Computed values

tetragonal AgIn3Sb2Te2 in P-4m2, negative charge carriers (e⁻)
functional: r2SCAN + spin-orbit coupling
remark: The undoped crystal's own electrons and holes change the coefficient by 10 μV/K or more up to 10¹⁸ per cm³ at 600 K and up to 10¹⁹ at 900 K, and the second set's often at heavier doping and lower temperature too. Those values hang on the gap, and on giving electrons and holes the same relaxation time. r2SCAN usually makes a gap too narrow. HSE06 gives these bands a gap of 0.27 eV
largest ratio of power factor to scattering time at 300 K: 2.9 ×10¹⁰ W/(m K² s)
largest ratio of power factor to scattering time at 600 K: 11 ×10¹⁰ W/(m K² s)
largest ratio of power factor to scattering time at 900 K: 24 ×10¹⁰ W/(m K² s)

dipotassium rhodizonate (KC3O3), negative charge carriers (e⁻)
functional: r2SCAN + spin-orbit coupling
remark: The undoped crystal's own electrons and holes change the coefficient by 10 μV/K or more up to 10¹⁸ per cm³ at 900 K, and the second set's often at heavier doping and lower temperature too. Those values hang on the gap, and on giving electrons and holes the same relaxation time. r2SCAN usually makes a gap too narrow. HSE06 gives these bands a gap of 1.79 eV
largest ratio of power factor to scattering time at 300 K: 8.3 ×10¹⁰ W/(m K² s)
largest ratio of power factor to scattering time at 600 K: 9.3 ×10¹⁰ W/(m K² s)
largest ratio of power factor to scattering time at 900 K: 9.4 ×10¹⁰ W/(m K² s)

monoclinic CdSe2O5 in C2/c, negative charge carriers (e⁻)
functional: r2SCAN + spin-orbit coupling
largest ratio of power factor to scattering time at 300 K: 6.6 ×10¹⁰ W/(m K² s)
largest ratio of power factor to scattering time at 600 K: 14 ×10¹⁰ W/(m K² s)
largest ratio of power factor to scattering time at 900 K: 17 ×10¹⁰ W/(m K² s)

3R-tungsten diselenide in R3m, negative charge carriers (e⁻)
functional: r2SCAN + spin-orbit coupling
remark: The undoped crystal's own electrons and holes change the coefficient by 10 μV/K or more up to 10¹⁸ per cm³ at 900 K, and the second set's often at heavier doping and lower temperature too. Those values hang on the gap, and on giving electrons and holes the same relaxation time. r2SCAN usually makes a gap too narrow. HSE06 gives these bands a gap of 1.36 eV
largest ratio of power factor to scattering time at 300 K: 20 ×10¹⁰ W/(m K² s)
largest ratio of power factor to scattering time at 600 K: 59 ×10¹⁰ W/(m K² s)
largest ratio of power factor to scattering time at 900 K: 97 ×10¹⁰ W/(m K² s)

cubic K4BaU3O12 in Im-3m, negative charge carriers (e⁻)
functional: r2SCAN + spin-orbit coupling
remark: The undoped crystal's own electrons and holes change the coefficient by 10 μV/K or more up to 10¹⁸ per cm³ at 900 K, and the second set's often at heavier doping and lower temperature too. Those values hang on the gap, and on giving electrons and holes the same relaxation time. r2SCAN usually makes a gap too narrow; The electrons are so heavy that they may hop rather than move in bands, which the calculation assumes
largest ratio of power factor to scattering time at 300 K: 2.9 ×10¹⁰ W/(m K² s)
largest ratio of power factor to scattering time at 600 K: 4.0 ×10¹⁰ W/(m K² s)
largest ratio of power factor to scattering time at 900 K: 5.1 ×10¹⁰ W/(m K² s)

triclinic C12H21N2NaS in P-1, hole-type charge carriers
functional: HSE06 + spin-orbit coupling
remark: The holes are so heavy that they may hop rather than move in bands, which the calculation assumes
largest ratio of power factor to scattering time at 300 K: 2.7 ×10¹⁰ W/(m K² s)
largest ratio of power factor to scattering time at 600 K: 1.8 ×10¹⁰ W/(m K² s)
largest ratio of power factor to scattering time at 900 K: 1.8 ×10¹⁰ W/(m K² s)

tetragonal K3Nb(O2)4 (potassium tetraperoxoniobate) in I-42m, negative charge carriers (e⁻)
functional: r2SCAN + spin-orbit coupling
largest ratio of power factor to scattering time at 300 K: 5.4 ×10¹⁰ W/(m K² s)
largest ratio of power factor to scattering time at 600 K: 7.6 ×10¹⁰ W/(m K² s)
largest ratio of power factor to scattering time at 900 K: 6.8 ×10¹⁰ W/(m K² s)

monoclinic SnGe2F8 in C2/m, negative charge carriers (e⁻)
functional: r2SCAN + spin-orbit coupling
largest ratio of power factor to scattering time at 300 K: 18 ×10¹⁰ W/(m K² s)
largest ratio of power factor to scattering time at 600 K: 35 ×10¹⁰ W/(m K² s)
largest ratio of power factor to scattering time at 900 K: 50 ×10¹⁰ W/(m K² s)

rhombohedral InSbTe2 in R3m, hole-type charge carriers
functional: HSE06 + spin-orbit coupling
highest power factor normalised by the relaxation time at 600 K with a Seebeck coefficient of magnitude no less than 100 microvolts per K: 34 ×10¹⁰ W/(m K² s)
highest power factor normalised by the relaxation time at 900 K with a Seebeck coefficient of magnitude no less than 100 microvolts per K: 61 ×10¹⁰ W/(m K² s)

monoclinic Ba5SrTe6 in C2/m, hole-type charge carriers
functional: HSE06 + spin-orbit coupling
largest ratio of power factor to scattering time at 300 K: 6.0 ×10¹⁰ W/(m K² s)
largest ratio of power factor to scattering time at 600 K: 19 ×10¹⁰ W/(m K² s)
largest ratio of power factor to scattering time at 900 K: 34 ×10¹⁰ W/(m K² s)

monoclinic LiYW2O8 (lithium yttrium tungstate) in P2/c, hole-type charge carriers
functional: r2SCAN + spin-orbit coupling
largest ratio of power factor to scattering time at 300 K: 7.9 ×10¹⁰ W/(m K² s)

monoclinic CuAuTeSe3 in P21/m, negative charge carriers (e⁻)
functional: HSE06 + spin-orbit coupling
largest ratio of power factor to scattering time at 300 K: 3.7 ×10¹⁰ W/(m K² s)
largest ratio of power factor to scattering time at 600 K: 9.7 ×10¹⁰ W/(m K² s)
largest ratio of power factor to scattering time at 900 K: 18 ×10¹⁰ W/(m K² s)

orthorhombic beryllium silicon nitride, negative charge carriers (e⁻)
functional: HSE06 + spin-orbit coupling
highest power factor normalised by the relaxation time at 300 K with a Seebeck coefficient of magnitude no less than 100 microvolts per K: 5.9 ×10¹⁰ W/(m K² s)
highest power factor normalised by the relaxation time at 600 K with a Seebeck coefficient of magnitude no less than 100 microvolts per K: 19 ×10¹⁰ W/(m K² s)

In2AlAs3 in I-4m2, holes
functional: HSE06 + spin-orbit coupling
largest ratio of power factor to scattering time at 300 K: 7.2 ×10¹⁰ W/(m K² s)
largest ratio of power factor to scattering time at 600 K: 25 ×10¹⁰ W/(m K² s)
largest ratio of power factor to scattering time at 900 K: 47 ×10¹⁰ W/(m K² s)

tetragonal ThGeO4 (thorium germanate) in I41/a, negative charge carriers (e⁻)
functional: HSE06 + spin-orbit coupling
highest power factor normalised by the relaxation time at 300 K with a Seebeck coefficient of magnitude no less than 100 microvolts per K: 2.8 ×10¹⁰ W/(m K² s)

Pb4Zr3TiO12 in Pm, holes
functional: HSE06 + spin-orbit coupling
largest ratio of power factor to scattering time at 300 K: 8.5 ×10¹⁰ W/(m K² s)
largest ratio of power factor to scattering time at 600 K: 25 ×10¹⁰ W/(m K² s)
largest ratio of power factor to scattering time at 900 K: 44 ×10¹⁰ W/(m K² s)

Sr2LaTaO6 in P21/c, electrons
functional: HSE06 + spin-orbit coupling
highest power factor normalised by the relaxation time at 300 K with a Seebeck coefficient of magnitude no less than 100 microvolts per K: 3.9 ×10¹⁰ W/(m K² s)

rhombohedral Au3AsS3 in R3c, hole-type charge carriers
functional: HSE06 + spin-orbit coupling
largest ratio of power factor to scattering time at 300 K: 3.6 ×10¹⁰ W/(m K² s)
largest ratio of power factor to scattering time at 600 K: 9.4 ×10¹⁰ W/(m K² s)
largest ratio of power factor to scattering time at 900 K: 14 ×10¹⁰ W/(m K² s)

monoclinic germanium arsenide, negative charge carriers (e⁻)
functional: HSE06 + spin-orbit coupling
highest power factor normalised by the relaxation time at 600 K with a Seebeck coefficient of magnitude no less than 100 microvolts per K: 55 ×10¹⁰ W/(m K² s)

tetragonal NbAs (niobium arsenide) in I41md, negative charge carriers (e⁻)
functional: r2SCAN + spin-orbit coupling
remark: The undoped crystal's own electrons and holes change the coefficient by 10 μV/K or more up to 10²⁰ per cm³ at 300 K, up to 10²¹ at 600 K and up to 10²¹ at 900 K, and the second set's often at heavier doping and lower temperature too. Those values hang on the overlap, and on giving electrons and holes the same relaxation time. r2SCAN can close a real gap. HSE06 gives these bands no gap
largest ratio of power factor to scattering time at 300 K: 33 ×10¹⁰ W/(m K² s)
largest ratio of power factor to scattering time at 600 K: 66 ×10¹⁰ W/(m K² s)
largest ratio of power factor to scattering time at 900 K: 67 ×10¹⁰ W/(m K² s)

In6TeO12 in R-3, holes
functional: HSE06 + spin-orbit coupling
remark: The holes are so heavy that they may hop rather than move in bands, which the calculation assumes
largest ratio of power factor to scattering time at 300 K: 9.8 ×10¹⁰ W/(m K² s)
largest ratio of power factor to scattering time at 600 K: 14 ×10¹⁰ W/(m K² s)
largest ratio of power factor to scattering time at 900 K: 17 ×10¹⁰ W/(m K² s)

orthorhombic PbS (lead(II) sulfide) in Pnma, negative charge carriers (e⁻)
functional: HSE06 + spin-orbit coupling
largest ratio of power factor to scattering time at 300 K: 19 ×10¹⁰ W/(m K² s)
largest ratio of power factor to scattering time at 600 K: 52 ×10¹⁰ W/(m K² s)
largest ratio of power factor to scattering time at 900 K: 87 ×10¹⁰ W/(m K² s)

cubic Ru2HfSi in Fm-3m, hole-type charge carriers
functional: HSE06 + spin-orbit coupling
largest ratio of power factor to scattering time at 300 K: 4.4 ×10¹⁰ W/(m K² s)
largest ratio of power factor to scattering time at 600 K: 14 ×10¹⁰ W/(m K² s)
largest ratio of power factor to scattering time at 900 K: 26 ×10¹⁰ W/(m K² s)

monoclinic NaZn(CO3)(OH) in Pc, hole-type charge carriers
functional: r2SCAN + spin-orbit coupling
largest ratio of power factor to scattering time at 600 K: 33 ×10¹⁰ W/(m K² s)
largest ratio of power factor to scattering time at 900 K: 37 ×10¹⁰ W/(m K² s)

monoclinic Ga3BN4 in Cm, hole-type charge carriers
functional: HSE06 + spin-orbit coupling
largest ratio of power factor to scattering time at 300 K: 5.4 ×10¹⁰ W/(m K² s)
largest ratio of power factor to scattering time at 600 K: 22 ×10¹⁰ W/(m K² s)
largest ratio of power factor to scattering time at 900 K: 46 ×10¹⁰ W/(m K² s)

alpha-sodium monouranate, hole-type charge carriers
functional: HSE06 + spin-orbit coupling
largest ratio of power factor to scattering time at 300 K: 6.7 ×10¹⁰ W/(m K² s)
largest ratio of power factor to scattering time at 600 K: 14 ×10¹⁰ W/(m K² s)
largest ratio of power factor to scattering time at 900 K: 19 ×10¹⁰ W/(m K² s)

ZnSnO2 in C2/m, electrons
functional: r2SCAN + spin-orbit coupling
largest ratio of power factor to scattering time at 300 K: 5.9 ×10¹⁰ W/(m K² s)
largest ratio of power factor to scattering time at 600 K: 14 ×10¹⁰ W/(m K² s)
largest ratio of power factor to scattering time at 900 K: 21 ×10¹⁰ W/(m K² s)

hexagonal YGaO3 in P63cm, negative charge carriers (e⁻)
functional: r2SCAN + spin-orbit coupling
largest ratio of power factor to scattering time at 300 K: 2.5 ×10¹⁰ W/(m K² s)
largest ratio of power factor to scattering time at 900 K: 14 ×10¹⁰ W/(m K² s)

orthorhombic BaSrMgP2 in Cmc21, hole-type charge carriers
functional: r2SCAN + spin-orbit coupling
largest ratio of power factor to scattering time at 300 K: 5.5 ×10¹⁰ W/(m K² s)
largest ratio of power factor to scattering time at 600 K: 16 ×10¹⁰ W/(m K² s)
largest ratio of power factor to scattering time at 900 K: 26 ×10¹⁰ W/(m K² s)

tetragonal Pd5GaAs in P4/mmm, negative charge carriers (e⁻)
functional: r2SCAN + spin-orbit coupling
remark: The undoped crystal's own electrons and holes change the coefficient by 10 μV/K or more up to 10²¹ per cm³ at 300 K, up to 10²¹ at 600 K and up to 10²¹ at 900 K, and the second set's often at heavier doping and lower temperature too. Those values, of which some even have their sign reversed, hang on the overlap, and on giving electrons and holes the same relaxation time. r2SCAN can close a real gap
largest ratio of power factor to scattering time at 300 K: 0.093 ×10¹⁰ W/(m K² s)
largest ratio of power factor to scattering time at 600 K: 0.10 ×10¹⁰ W/(m K² s)
largest ratio of power factor to scattering time at 900 K: 0.15 ×10¹⁰ W/(m K² s)

monoclinic Ca2LaSbO6 in P21/c, hole-type charge carriers
functional: HSE06 + spin-orbit coupling
largest ratio of power factor to scattering time at 300 K: 13 ×10¹⁰ W/(m K² s)
largest ratio of power factor to scattering time at 600 K: 25 ×10¹⁰ W/(m K² s)
largest ratio of power factor to scattering time at 900 K: 30 ×10¹⁰ W/(m K² s)

wurtzite ZnS in P63mc, holes
functional: r2SCAN + spin-orbit coupling
largest ratio of power factor to scattering time at 300 K: 10 ×10¹⁰ W/(m K² s)
largest ratio of power factor to scattering time at 600 K: 33 ×10¹⁰ W/(m K² s)
largest ratio of power factor to scattering time at 900 K: 60 ×10¹⁰ W/(m K² s)